DFT results

| formula | symmetry | theory | result |
|---|---|---|---|
| Br1 Cl2 F4 I1 K4 | Amm2 | SevenNet-0 (machine-learned potential) | cell volume V (24 atoms) 609.5 Å³ |
| C2 In1 Pd1 Ti4 | P-6m2 | SCAN | cell volume V (8 atoms) 111.3 Å³ |
| Hf3TaFe8 | P3m1 | r2SCAN | cell volume V (12 atoms) 170.5 Å³ |
| Pt1 Ta1 | R-3m | r2SCAN | cell volume V (hexagonal axes) 98.38 Å³; number of formula units Z 3 |
| Ca8 Fe1 Ge1 | P4/nmm | r2SCAN | cell volume V 729.2 Å³; number of formula units Z 2; volume per atom 36.46 Å³ |
| Mg5 Se6 Zn1 | Cmmm | MACE-MPA-0 (machine-learned potential) | cell volume V 494.4 Å³; number of atoms in the cell 24 |
| O25 V1 W8 | P21/m | r2SCAN | cell volume V (Z = 2) 926.8 Å³ |
| Cu2 Ge2 La1 | I4/mmm | PBEsol | cell volume V (Z = 2) 176.0 Å³ |
| Cu4 Ni1 | I4/m | r2SCAN+rVV10 | cell volume V 110.5 Å³; number of formula units Z 2 |
| Cu1 Rh1 | Pmma | PET-OMat-S (machine-learned potential) | cell volume V (Z = 2) 52.62 Å³ |
| Ta3CuAl2C | Fd-3m | r2SCAN | cell volume V 1581 Å³; number of atoms in the cell 112; volume per atom 14.12 Å³ |
| Ga1 O3 V1 | R-3 | r2SCAN+U | cell volume V (hexagonal axes) 298.2 Å³; number of atoms in the cell 30; volume per atom 9.940 Å³ |
| Co2Si | Pnma | PBE0 | cell volume V 130.4 Å³; number of atoms in the cell 12 |
| GeSb2Se2Te2 | I-4m2 | r2SCAN | cell volume V (Z = 2) 398.4 Å³ |
| Al1 B2 | P6/mmm | r2SCAN | cell volume V (3 atoms) 25.38 Å³ |
| B2 N1 P1 | P-3m1 | rVV10 | cell volume V (4 atoms) 32.00 Å³ |